DFT results

r²SCAN+rVV10 with HSE06 band edges run on R-3m Ba3Nb2O8(0001) on R-3m Ba3As2O8(0001) finished: valence band lineup (Ba₃Nb₂O₈ measured from Ba₃As₂O₈) = 0.171 eV, conduction band lineup (Ba₃Nb₂O₈ measured from Ba₃As₂O₈) = 0.0914 eV
rVV10 run on VMoSSe₃ (space group P3m1, no. 156), fixed NbMoSSe₃ cell finished: average DOS within approximately ±0.2 eV of the Fermi level = 0.197 states/eV per atom, spin polarisation of the electronic states near the Fermi level = -69.38 %, maximum site-projected spin moment = 0.956 μ_B
r²SCAN run on Hg₆S₅Se (space group R3m, no. 160) finished: V/N = 26.6 Å^3/atom
HSE06 with spin–orbit coupling run on ScInSe₂ (space group R3m, no. 160) finished: relaxation-time-normalized electrical conductivity of the undoped crystal at 300 K = 0.0021 ×10¹⁸ per Ω m s, relaxation-time-normalized electrical conductivity of the undoped crystal at 600 K = 0.19 ×10¹⁸ per Ω m s, relaxation-time-normalized electrical conductivity of the undoped crystal at 900 K = 1.1 ×10¹⁸ per Ω m s